Task: estimate the r2SCAN result for hexagonal Mg-Pt-In compound Mg2PtIn in P6_3/mmc.
Answer: formation energy relative to the convex hull 0.0 meV per atom, energy of cohesion 3.49 eV/atom, DOS at the Fermi level 0.32 per eV per atom, γ_band 3.00 mJ/(mol K²), calculated density 7.60 g/cm3 and spin-orbit-corrected formation energy per atom -0.605 eV/atom

Task: estimate the r2SCAN result for TaP in I41md.
Answer: formation energy relative to the convex hull 0.0 meV per atom, energy of cohesion 6.70 eV/atom, DOS at the Fermi level 0.04 per eV per atom, γ_band 0.18 mJ/(mol K²), calculated density 11.19 g/cm3 and spin-orbit-corrected formation energy per atom -1.027 eV/atom
Experiment gives it a density of 11.15 g/cm³ (tetragonal, theoretical density).